Mg3AuGa (space group C2/m) | r2SCAN | wavelength (dip in reflectance) 650 nm | reflectance (dip in reflectance) 69 %
NiZn$_2$ (space group Cmcm) | r2SCAN | wavelength (dip in reflectance) 470 nm | reflectance (dip in reflectance) 47 %
Al$_2$OTi$_6$ (space group Fm-3m) | r2SCAN | wavelength (dip in reflectance) 610 nm | reflectance (dip in reflectance) 46 %
MgTc$_2$Zr$_3$ (space group P4/mmm) | r2SCAN | wavelength (dip in reflectance) 520 nm | reflectance (dip in reflectance) 50 %
Be$_{12}$Pd (space group I4/mmm) | r2SCAN | wavelength (dip in reflectance) 530 nm | reflectance (dip in reflectance) 42 %
CoFeHf$_2$ (space group P4/mmm) | r2SCAN | wavelength (dip in reflectance) 720 nm | reflectance (dip in reflectance) 44 %
Al$_3$Y$_2$Zn (space group Fmmm) | r2SCAN | wavelength (dip in reflectance) 540 nm | reflectance (dip in reflectance) 45 %
YZrPd2 (space group P4/mmm) | r2SCAN | wavelength (dip in reflectance) 410 nm | reflectance (dip in reflectance) 24 %